First-principles data

We ran r2SCAN+rVV10 on VP<sub>2</sub>S<sub>6</sub> (P1) and found that its V local moment is 1.10 Bohr magnetons.

We ran GGA-PBEsol on LiSb<sub>3</sub>O<sub>4</sub>I<sub>2</sub> (Amm2) and found that its lowest q = 0 optical phonon frequency ν<sub>opt</sub> (minus sign if imaginary) is 58.06 cm-1, its mean clamped-ion dielectric constant is 7.803 and its static refractive index n(0) averaged over directions is 2.793.

When C on O's site next to interstitial H in beta-Ga2O3 (C2/m) is calculated with r²SCAN, the E(+3/+1) - E<sub>VBM</sub> is 1.37 eV and the E(+1/-1) - E<sub>VBM</sub> is 1.68 eV.

We ran r²SCAN on Eu<sub>2</sub>P<sub>3</sub>O<sub>10</sub> (Cm) and found that its elastic tensor component C<sub>44</sub> is 41.9 GPa, its elastic tensor component C<sub>55</sub> is 33.8 GPa, its elastic tensor component C<sub>66</sub> is 41.7 GPa, its elastic tensor component C<sub>15</sub> is 16.2 GPa, its elastic tensor component C<sub>25</sub> is -2.9 GPa and its elastic tensor component C<sub>35</sub> is 0.8 GPa.

When MoMn<sub>2</sub>O<sub>6</sub> (P-31m) is calculated with r2SCAN+rVV10, the formation energy from the elements is -2.11 eV atom⁻¹.

We ran r2SCAN with HSE06 band edges on Si on Sb's site in Mg4Sb2O9 (P-3c1) (remark: further charges may be stable) and found that its ZPL of the conduction-band-to-defect transition (initial charge state 0) is 2.63 eV, its Franck–Condon shift for electron capture at charge 0 is 1.31 eV, its mean phonon energy of the q → q − 1 electron-capture transition with q = 0 is 64 meV, its Huang–Rhys factor S (lower bound, electron capture, q = 0) is 20.5, its classical electron capture barrier for charge state 0 is 0.34 eV and its luminescence peak if a centre of charge 0 captures an electron radiatively is 1.32 eV.

When Y<sub>3</sub>Mg<sub>2</sub>Ir<sub>2</sub>PdZn (Amm2) is calculated with r²SCAN, the wavelength at the reflectance minimum is 500 nm and the reflectance at the dip minimum is 53 %.

We ran r2SCAN with HSE06 band edges on substitutional sulfur on the fluorine site (S<sub>F</sub>) in YOF (Pnma) (remark: further charges may be stable) and found that its ZPL of the conduction-band-to-defect transition (initial charge state 0) is 4.74 eV, its Franck–Condon shift for electron capture at charge 0 is 1.53 eV, its mean phonon energy of the q → q − 1 electron-capture transition with q = 0 is 51 meV, its Huang–Rhys factor S (lower bound, electron capture, q = 0) is 29.8 and its luminescence peak if a centre of charge 0 captures an electron radiatively is 3.21 eV.

When PmGdO<sub>2</sub>I<sub>2</sub> (P4mm) is calculated with r2SCAN+rVV10, the magnitude of the Gd spin magnetic moment with spin-orbit coupling, excluding Pm 4f moments is 6.83 Bohr magnetons.

When Ba<sub>4</sub>AgZn (P4/mmm) is calculated with PET-OMat-S (machine-learned potential) (remark: without LO-TO splitting), the highest-frequency Γ mode without LO–TO splitting is 92 cm-1.

We ran r²SCAN on MnPd<sub>7</sub>Sb<sub>2</sub>As<sub>2</sub> (I4/mmm) and found that its ρλ along the worst axis is 33.3 ×10⁻¹⁶ Ω m² and its current spin polarisation P is -8 %.

We ran HSE on Co(H3PO4)2(H2PO4)2 (P-1) and found that its theoretical direct gap E<sub>g</sub>^dir is 5.03 eV.

We ran r²SCAN on Zn<sub>2</sub>Ge<sub>3</sub>O<sub>8</sub> (P4<sub>3</sub>32) and found that its density is 5.68 g/cc, its formation energy ΔE<sub>cp</sub> relative to the most competing phases is 6 meV/atom and its cohesive energy per atom is 4.61 eV atom⁻¹. Measurements on it find a density of 5.72 g/cm³ (ordered spinel, X-ray density).

We ran HSE on Ba2ZnTeO6 (Fm-3m) and found that its formation energy from the elements is -2.03 eV atom⁻¹.

When MgHg2Zn2S5 (I-4m2) is calculated with HSE, the theoretical minimum direct band gap is 1.694 eV.

When Sr3Au2Bi2 (C2/m) is calculated with r2SCAN+rVV10, the main component V<sub>zz</sub> of the EFG tensor at Bi is 71.1 ×10²¹ V/m², the Bi-site field-gradient asymmetry parameter is 0.64, the Bi quadrupolar coupling constant C<sub>Q</sub> (absolute value) is 726 MHz and the Bi NQR frequency ν<sub>NQR</sub> (highest line) is 117 MHz.

We ran GGA-PBEsol on LiHg2BSe4 (I-4) (-1.5% biaxial strain in the (001) plane) and found that its lowest q = 0 optical phonon frequency ν<sub>opt</sub> (minus sign if imaginary) is 27.83 cm-1.

We ran r2SCAN with HSE06 band edges on substitutional silicon on the arsenic site (Si<sub>As</sub>) in chernovite-(Y) (YAsO<sub>4</sub>) (Δμ at the growth limit of lowest defect ΔH<sub>f</sub>) (remark: further charges may be stable) and found that its formation energy (charge 0, Fermi level at VBM) is 1.29 eV and its formation energy (charge -1, Fermi level at VBM) is 3.12 eV.

We ran r²SCAN on clinohedrite (CaZnSiO<sub>4</sub>·H<sub>2</sub>O) and found that its elastic tensor component C<sub>46</sub> is -2.2 GPa.

We ran r²SCAN on MnFeNiSi (F-43m) and found that its net magnetic moment μ is 1.25 μB per atom.

When Ni<sub>3</sub>Si<sub>2</sub> (P-3m1) is calculated with r²SCAN, the average volume per atom is 11.8 Å³ per atom.

We ran WC on Sc<sub>2</sub>In<sub>3</sub>YN<sub>6</sub> (P3m1) and found that its theoretical bandgap is 1.20 eV.

We ran HISS on Mn<sub>2</sub>Co<sub>3</sub>GaS<sub>8</sub> (R-3m) (remark: not the ground state) and found that its average volume per atom is 17.0 Å³ per atom.

When Ru(0001) on La2O3(0001) (A-type sesquioxide structure) is calculated with r2SCAN+rVV10, the equilibrium interfacial distance d<sub>0</sub> is 1.77 Å.